Computed values

Within DFT (r2SCAN), CsTa3MoSi8N16 (space group Pmm2) is found to have a volume of the unit cell of 383.1 Å³ and a number of formula units Z of 1.
LaNiRuIn2 (space group P4/nmm) was studied in DFT (r2SCAN), where its volume of the unit cell (Z = 2) equals 214.0 Å³ and its volume per atom equals 21.40 Å³.
antiperovskite Sr3PbO (space group Pm-3m) was studied in PBE+D3(BJ), where its volume of the unit cell equals 136.0 Å³, its number of atoms in the cell equals 5 and its volume per atom equals 27.19 Å³.
Within r2SCAN+rVV10, Cd5SeS4 (space group #82) is found to have a volume of the unit cell of 513.2 Å³ and a number of formula units Z of 2.
FeB-type HfSi (space group Pnma) was studied in SevenNet-l3i5 (machine-learned potential), where its volume of the unit cell (Z = 4) equals 137.3 Å³ and its volume per atom equals 17.16 Å³.
Within r2SCAN+U, double perovskite Ca2MnReO6 is found to have a volume of the unit cell of 237.8 Å³ and a number of formula units Z of 2.
Ga4PN3 (space group #215) was studied in DFT (PBE), where its volume of the unit cell equals 110.6 Å³ and its number of formula units Z equals 1.
CuCd2InS4 (space group #121) was studied in DFT (PBEsol), where its volume of the unit cell equals 362.2 Å³ and its number of atoms in the cell equals 16.
AgCrOF2 (space group I4/mcm) was studied in r2SCAN+rVV10, where its volume of the unit cell equals 228.2 Å³ and its number of atoms in the cell equals 20.
Within r2SCAN+rVV10, TaSCl3 (space group #2) is found to have a volume of the unit cell (Z = 2) of 253.0 Å³.
maldonite (Au2Bi) was studied in DFT (PBEsol), where its volume of the unit cell (24 atoms) equals 500.7 Å³ and its volume per atom equals 20.86 Å³.
ZnGa4Al2 (space group P21/m) was studied in DFT (r2SCAN), where its volume of the unit cell equals 245.8 Å³ and its number of atoms in the cell equals 14.
Ca2IrH6 (space group #225) was studied in DFT (r2SCAN), where its volume of the unit cell (36 atoms) equals 377.6 Å³.
CdMn2O4 (space group #70) was studied in DFT (PBE), where its volume of the unit cell (56 atoms) equals 691.6 Å³.
SrCu2GeSe4 (space group I-42m) was studied in r2SCANh, where its volume of the unit cell equals 377.1 Å³ and its number of formula units Z equals 2.
double perovskite Ba2CoWO6 was studied in DFT (PBEsol), where its volume of the unit cell (40 atoms) equals 516.1 Å³ and its volume per atom equals 12.90 Å³.
SnSi3C4 (space group P-43m) was studied in DFT (PBEsol), where its volume of the unit cell equals 92.53 Å³, its number of formula units Z equals 1 and its volume per atom equals 11.57 Å³.
HfZr2Se6 (space group #162) was studied in PET-OMat-S+D3(BJ) (machine-learned potential), where its volume of the unit cell (Z = 1) equals 219.1 Å³ and its volume per atom equals 24.35 Å³.
TiSi2C3 (space group #156) was studied in PET-MAD-S 1.6 (machine-learned potential), where its volume of the unit cell (Z = 1) equals 65.39 Å³.
C7H11NO5 (space group P-1) was studied in r2SCAN+D3(BJ), where its volume of the unit cell (48 atoms) equals 411.4 Å³ and its volume per atom equals 8.571 Å³.
Pb3SeTe2 (space group #164) was studied in PET-MAD-S 1.6 (machine-learned potential), where its volume of the unit cell (Z = 1) equals 199.6 Å³ and its volume per atom equals 33.27 Å³.
Within DFT (PBEsol), L12 Au3Pd is found to have a volume of the unit cell (4 atoms) of 66.35 Å³.
Within rev-vdW-DF2, ordered AlSe0.5S0.5 (space group #11) is found to have a volume of the unit cell (8 atoms) of 188.5 Å³.
Na3InI3Cl3 (space group #1) was studied in PET-OMAD-S (machine-learned potential), where its volume of the unit cell (Z = 1) equals 306.3 Å³.